crystal & space group & system & method & remark & result \\
\hline
ordered Hf$_{0.5}$Zr$_{0.5}$O$_2$ & Pc, No. 7 & complex of hydrogen at an interstitial site and magnesium replacing hafnium, ordered mixed crystal & r2SCAN & the host may rearrange around Mg_Hf–H_i(+1) & metastable donor level (1+/0) above E$_v$ 0.25 eV \\
ferroelectric orthorhombic HfO$_2$ & - & complex of tantalum replacing hafnium and lanthanum replacing hafnium & PBE0 & - & metastable double acceptor level (1-/2-) above E$_v$ 5.70 eV; metastable triple acceptor level (2-/3-) above E$_v$ 5.62 eV \\